Compound, Space group, Theory, Remark, Total magnetic moment [μB/formula unit]
CdZnSnSb₂Se, No. 156, r2SCAN+rVV10, -, 0.00
PdV2O6, C2/c, r2SCAN+U, -, 0.00
Hf₃Co₈Ga, No. 160, r2SCAN, -, 9.29
MgCrV₂O₆, No. 146, r2SCAN+rVV10, -, 0.00
Sn2FeNbO6, P4/mmm, HSE06, another spin order may be lower, 5.0
RbKI2Br4, P2/m, r2SCAN+rVV10, -, 0.00
ZrTiO₃, No. 5, r2SCAN+U, -, 0.00
TiCoB₄, No. 55, r2SCAN, -, 0.00
VP₂S₆, No. 146, TASK, another spin order may be lower, 1.00
KNaTiO₃, No. 63, HSE06, -, 0.00
Ta₄C₃P, No. 194, r2SCAN+rVV10, -, 0.00
CuNi₃Fe₅Cr₃O₁₆, No. 8, r2SCAN, -, 1.00